First-principles data

Task: estimate the r2SCAN result for ZrNi4In [F-43m].
Answer: unit-cell volume 322.6 Å³ and number of formula units Z 4

Task: estimate the r2SCAN result for NpCoSi2 [Cmcm].
Answer: unit cell volume (16 atoms) 260.5 Å³

Q: What does r2SCAN give for RbKTiMoN4 [Pca21]?
A: The unit-cell volume is 1127 Å³, the number of atoms in the cell is 64 and the volume per atom is 17.61 Å³.

Q: What does r2SCAN give for AuCu3-type ScGa3?
A: The unit cell volume (Z = 1) is 67.77 Å³.

Task: estimate the r2SCAN result for GaGe2Si4As [I-42m].
Answer: volume of the unit cell 342.4 Å³ and number of atoms in the cell 16

Q: What does PBEsol give for LaPdAl2Ge [C2] (remark: doubtful: it relaxed to a cell whose proportions differ from the given one's by over 8%)?
A: The conventional cell volume (10 atoms) is 192.6 Å³.

Task: estimate the r2SCAN result for ZrNbSn [I4/mmm].
Answer: unit cell volume 255.0 Å³ and number of formula units Z 4

Q: What does r2SCAN give for Y4RhPd15 [P4/mmm]?
A: The volume of the conventional unit cell (Z = 2) is 667.2 Å³.

Task: estimate the r2SCAN result for HfNbCS [P-6m2].
Answer: unit cell volume 114.2 Å³ and number of formula units Z 2

Task: estimate the PBEsol result for HfCo2B2 [I4/mmm].
Answer: cell volume (Z = 2) 98.93 Å³

Q: What does r2SCAN give for MgZnNF [Pmc21]?
A: The unit-cell volume is 131.5 Å³ and the number of atoms in the cell is 8.

Task: estimate the PBEsol result for Cu4Zn2SiGeO4Te4 [Amm2].
Answer: conventional cell volume 559.1 Å³ and number of formula units Z 2